| compound | space group | system | functional | result | lab value |
|---|---|---|---|---|---|
| Ge$_2$P | F-43m | - | PBEsol, quasi-harmonic to first order, at constant pressure, with the electrons' part, if any | PBEsol specific heat at constant pressure at 300 K 68.7 J/(mol K) | - |
| Li$_2$NiO$_3$ | C2/m | - | r2SCAN+U, harmonic | r2SCAN+U top-to-bottom frequency ratio of the first phonon gap (1 if gapless) 1; zero-point energy (r2SCAN+U) 79.9 meV atom⁻¹; lattice vibrational entropy at 298 K from r²SCAN+U harmonic phonons 76.8 J/(mol K) | - |
| HfSiSe | P4/nmm | - | DFT (PBEsol) | wavenumber of the lowest-lying optical phonon at the Brillouin zone centre (negative if imaginary) 97.13 cm-1; isotropically averaged linear thermal expansion coefficient (TEC) at 300 K 8.965 10⁻⁶/K; overall Grueneisen parameter (T = 300 K) 1.558; C$_p$ at 300 K 69.03 J/(mol K); third-law entropy at 298.15 K 85.50 J/(mol K) | - |
| RbCdVSe$_4$ | I-4 | element: Rb | a learned potential, harmonic, on a structure that the potential relaxed and DFT didn't | MLIP ratio of the top to the bottom of the first phonon gap (1 if gapless) 1.05; zero-point energy from a machine-learned potential 25.7 meV atom⁻¹; harmonic lattice entropy at 298 K from ML force field phonons 306.6 J/(mol K); average vibrational frequency of Rb from a machine-learning potential 54 cm-1; rms displacement of Rb along one axis at 298 K from a machine-learned potential 0.264 Å | - |
| ErMgGa$_3$ | Imma | - | a learned potential, quasi-harmonic to first order, at constant pressure, on a structure that the potential relaxed and DFT didn't | heat capacity at constant pressure at 300 K by a learned potential 122.5 J/(mol K) | - |
| BeCrO4 | I-4 | - | PET-MAD, harmonic (on a structure that the potential relaxed and DFT didn't) | MLIP ratio of the top to the bottom of the first phonon gap (1 if gapless) 1.35; zero-point energy from a machine-learned potential 88.9 meV atom⁻¹; harmonic lattice entropy at 298 K from ML force field phonons 102.0 J/(mol K); harmonic phonon heat capacity at 298 K calculated with a machine-learned potential 97.8 J/(mol K) | - |
| B1 lanthanum monotelluride (LaTe) | - | - | DFT (PBEsol) | isotropically averaged linear thermal expansion coefficient (TEC) at 300 K 10.98 10⁻⁶/K; overall Grueneisen parameter (T = 300 K) 1.624; C$_p$ at 300 K 50.50 J/(mol K); third-law entropy at 298.15 K 90.80 J/(mol K) | linear thermal expansion coefficient = 18 10⁻⁶/K (293 to 573 K, X-ray) |
| AlB2-type scandium diboride (ScB2) | - | - | PBEsol, harmonic | ω$_{upper}$/ω$_{lower}$ for the first phonon band gap (PBEsol, 1 if none) 1; ZPE (PBEsol) 91.5 meV atom⁻¹; PBEsol vibrational entropy S$_{vib}$ at 298 K 33.0 J/(mol K) | - |
| cubic lanthanum titanium trioxide (LaTiO3) | Pm-3m | - | PBEsol+DMFT at 600 K | magnetic-ion share of the DMFT DOS at the gap edge where that share is smaller (0 if gapless or if a wide band sets the gap) 0.0 %; electronic heat capacity coefficient by DMFT 7.0 mJ/(mol K²) | - |
| BaMg$_2$Bi$_2$ | P-3m1 | - | DFT (PBEsol) | third-law entropy at 298.15 K 215.65 J/(mol K) | - |
| AlB2-type zirconium diboride (ZrB2) | - | - | r2SCAN, quasi-harmonic to first order, at constant pressure | r2SCAN-calculated heat capacity Cp at 300 K 48.9 J/(mol K) | heat capacity = 11.53 cal/(mol K) (single crystal, 298.15 K) |
| KTaTe$_2$ | R3m | element: Te | a learned potential, harmonic, on a structure that the potential relaxed and DFT didn't | MLIP ratio of the top to the bottom of the first phonon gap (1 if gapless) 1; zero-point energy from a machine-learned potential 24.8 meV atom⁻¹; harmonic lattice entropy at 298 K from ML force field phonons 153.6 J/(mol K); average vibrational frequency of Te from a machine-learning potential 134 cm-1; rms displacement of Te along one axis at 298 K from a machine-learned potential 0.081 Å | - |